Computed values

- TaCoGe in Pnma: DFT-PBEsol cell volume V (Z = 4) 163.6 Å³
- SrCa2CdPb2 in P-3m1: DFT-r2SCAN cell volume V 183.1 Å³, number of formula units Z 1
- full-Heusler ScPd₂Sn: DFT-r2SCAN cell volume V 279.6 Å³, number of formula units Z 4, volume per atom 17.47 Å³
- Cd₄HgTe₅ in R3m: DFT-r2SCAN cell volume V (hexagonal axes) 1059 Å³, number of formula units Z 3, volume per atom 35.31 Å³
- In₂AsP in P4̄m2: r²SCAN+rVV10 cell volume V 107.1 Å³, number of formula units Z 1
- Sc₂ZrMg in Pmm2: DFT-r2SCAN cell volume V 94.84 Å³, number of atoms in the cell 4
- MgP₄ in P2₁/c: DFT-r2SCAN cell volume V (10 atoms) 197.3 Å³
- YPd₂B₂C in I4/mmm: DFT-r2SCAN cell volume V 151.9 Å³, number of atoms in the cell 12, volume per atom 12.66 Å³
- V8Au in I4/mmm: MACE-MPA-0 (machine-learned potential) cell volume V (Z = 2) 248.6 Å³
- 3R-CaGe₂ in R3̄m: rev-vdW-DF2 cell volume V (hexagonal axes, Z = 3) 219.6 Å³, volume per atom 24.40 Å³
- La₂InTe in R3̄m: DFT-HSE06 cell volume V (hexagonal axes, Z = 3) 415.5 Å³
- ScAu₆Bi in P4/mmm: DFT-PBEsol cell volume V (Z = 1) 150.7 Å³, volume per atom 18.84 Å³
- Sr₂Al₇Sn in P4̄m2: DFT-r2SCAN cell volume V (Z = 1) 233.5 Å³
- Yb₂Pd₃Ir in R3̄m: DFT-PBEsol (remark: doubtful: two programs disagree under PBEsol) cell volume V (hexagonal axes) 321.1 Å³, number of atoms in the cell 18, volume per atom 17.84 Å³
- Rh2PtNiAl4 in R-3m: HISS cell volume V (hexagonal axes) 311.8 Å³, number of atoms in the cell 24, volume per atom 12.99 Å³
- LiNi₂P₂ in I4/mmm: DFT-r2SCAN cell volume V (10 atoms) 127.4 Å³
- In2GaAlP4 in I-4: r²SCAN+rVV10 cell volume V (16 atoms) 362.9 Å³
- Lu₃Pd in Pnma: r²SCAN+rVV10 cell volume V (Z = 4) 398.7 Å³
- PtCu₃Zn in C2/m: DFT-PBEsol cell volume V 251.2 Å³, number of formula units Z 4, volume per atom 12.56 Å³
- NiCu₃Ag₃Zn in Amm2: DFT-PBEsol cell volume V 215.9 Å³, number of atoms in the cell 16
- GeSi₂N₄ in P2₁/m: PET-MAD-S 1.6 (machine-learned potential) cell volume V (14 atoms) 153.9 Å³
- TaCoCuAl in F-43m: DFT-PBEsol cell volume V 209.8 Å³, number of atoms in the cell 16
- YbIn in Pm-3m: DFT-PBEsol cell volume V 51.80 Å³, number of formula units Z 1
- ZrScIr₃In₂ in Pm: DFT-r2SCAN cell volume V 262.2 Å³, number of atoms in the cell 14